DFT results

- ScInGaN3 in Cc, neutral Sc vacancy, 36-atom cell, from the pure elements: PBEsol formation energy 9.8 eV
- cubic Zr6Cu7Zn16 in Fm-3m, neutral Zr vacancy (V_{Zr}), zirconium chemical potential at its upper limit: r2SCAN formation energy 2.7 eV
- trigonal HfTaS2Se2 in P3m1, neutral Se vacancy (V_{Se}) (next to 3 Hf), 24 atoms per supercell, pure elements as reference: r²SCAN+rVV10+SOC (remark: doubtful: it includes the strain energy of another functional's geometry) formation energy 3.8 eV
- orthorhombic ordered GaSe0.75S0.25 in Pmc2_1, neutral Ga vacancy (V_{Ga}) (site 3 of 4), 32 atoms per supercell, pure elements as reference: r²SCAN+rVV10 formation energy 2.7 eV
- orthorhombic BaSrNdAlSe5 in Fmmm, neutral Se vacancy (V_{Se}), selenium chemical potential at its upper limit: r2SCAN formation energy 3.0 eV
- tetragonal Nb2VSi2 in P4/mbm, neutral Si vacancy (Vac_{Si}), 30 atoms per supercell, pure elements as reference: MS-B86bl (remark: doubtful: it includes the strain energy of another functional's geometry) formation energy 2.5 eV
- orthorhombic AgCrTiS4 in I2_12_12_1, neutral Ti vacancy (V_{Ti}), titanium chemical potential at its upper limit: r2SCAN formation energy 6.8 eV
- orthorhombic ordered Mg0.5Zn0.5O in Pmc2_1, neutral Mg vacancy (V_{Mg}), magnesium chemical potential at its upper limit: r2SCAN formation energy 9.0 eV
- Ti3Fe in Cmcm, neutral Ti vacancy (14-fold site), 24-atom cell, Fe-rich: PET-OMat-S (machine-learned potential) formation energy 2.1 eV
- tetragonal ordered Hf0.5Ti0.5CoCuAl in P-4m2, neutral antisite Ti on the Cu sublattice (Ti_{Cu}), 32 atoms per supercell, pure elements as reference: PET-OMat-S (machine-learned potential) formation energy 0.3 eV
- hexagonal Ag2Sn in P-62m, neutral Ag vacancy (V_{Ag}) (13-fold site), supercell size: 27 atoms, chemical potential limit: Sn-rich: SevenNet-0 (machine-learned potential) formation energy -0.2 eV
- tetragonal Hf2RhAu3 in P4mm, neutral Au vacancy (V_{Au}) (next to 1 Au, 5 Hf and 4 Rh), 24 atoms per supercell, pure elements as reference: MACE-MPA-0 (machine-learned potential) formation energy 1.8 eV
- cubic Rb2LiCdF6 in Fm-3m, neutral native F interstitial (F_{i}), 40 atoms per supercell, pure elements as reference: mBEEF (remark: doubtful: it includes the strain energy of another functional's geometry) formation energy 0.6 eV
- monoclinic AcCN2F in P2_1/m, neutral native C interstitial (C_{i}), 40 atoms per supercell, pure elements as reference: r²SCAN+rVV10 formation energy 4.2 eV
- Ba2CuN2 in I4/mmm, neutral O interstitial, 25-atom cell, from the pure elements: MACE-MPA-0 (machine-learned potential) formation energy -2.5 eV
- orthorhombic CrSi2 in Fddd, neutral antisite Si on the Cr sublattice (Si_{Cr}), supercell size: 36 atoms, chemical potential limit: Si-rich: r2SCAN formation energy 4.3 eV
- orthorhombic AgSbTe in Pnma, neutral Ag vacancy (V_{Ag}), silver chemical potential at its upper limit: r²SCAN+rVV10 formation energy 0.1 eV
- monoclinic ordered Cs2Cd0.5Zn0.5Pb in C2/m, neutral Zn vacancy (V_{Zn}), 32 atoms per supercell, pure elements as reference: LDA (remark: doubtful: it includes the strain energy of another functional's geometry) formation energy 0.6 eV
- tetragonal ordered Hf0.5Ti0.5NiGe2 in P4mm, neutral antisite Hf on the Ni sublattice (Hf_{Ni}), 32 atoms per supercell, pure elements as reference: PBEsol formation energy 1.0 eV
- MgZnSe2 in P-4m2, neutral Se vacancy, Se-rich: r²SCAN+rVV10 formation energy 4.1 eV
- hexagonal K2NaBi in P6_3/mmc, neutral Bi vacancy (V_{Bi}), 32 atoms per supercell, pure elements as reference: r²SCAN+rVV10 formation energy 3.3 eV
- Nd2GeO5 in P21/c, neutral O vacancy, site 4e at 0.39 0.71 0.52, O-rich: r2SCAN formation energy 3.4 eV
- orthorhombic MgCuSb in Cmc2_1, neutral antisite Mg on the Sb sublattice (Mg_{Sb}), 24 atoms per supercell, pure elements as reference: HSE06 (remark: doubtful: it includes the strain energy of another functional's geometry) formation energy 1.8 eV
- monoclinic Ga2Al4As3Sb3 in Pm, neutral As vacancy (V_{As}) (site 2 of 3), 24 atoms per supercell, pure elements as reference: PET-OMat-S (machine-learned potential) formation energy 3.3 eV
- monoclinic YSc3Al2N6 in C2/m, neutral antisite Al on the Sc sublattice (Al_{Sc}) (site 2 of 2), 36 atoms per supercell, pure elements as reference: SCAN+rVV10 (remark: doubtful: it includes the strain energy of another functional's geometry) formation energy 2.1 eV
- tetragonal Ca5Ge3 in I4/mcm, neutral He in an interstitial position (He_{i}), supercell size: 32 atoms, chemical potential limit: Ge-rich: PET-OMat-S (machine-learned potential) formation energy 0.0 eV
- Ir2MnGa in Fm-3m, neutral Ga vacancy, Ga-rich: r2SCAN formation energy 2.8 eV
- tetragonal ScHf2Pt2 in P4/mbm, neutral antisite Hf on the Sc sublattice (Hf_{Sc}), 30 atoms per supercell, pure elements as reference: HSE06 (remark: doubtful: it includes the strain energy of another functional's geometry) formation energy 0.3 eV
- cubic Rb2VBr6 in Fm-3m, neutral He in an interstitial position (He_{i}), 36 atoms per supercell, pure elements as reference: PBEsol formation energy 0.3 eV
- monoclinic YAl7N8 in Cm, neutral Y vacancy (V_{Y}), yttrium chemical potential at its upper limit: r2SCAN formation energy 7.5 eV
- monoclinic Mg3Sn5O8 in Pm, neutral Sn vacancy (V_{Sn}) (site 5 of 5), 32 atoms per supercell, pure elements as reference: optB86b-vdW (remark: doubtful: it includes the strain energy of another functional's geometry) formation energy 2.2 eV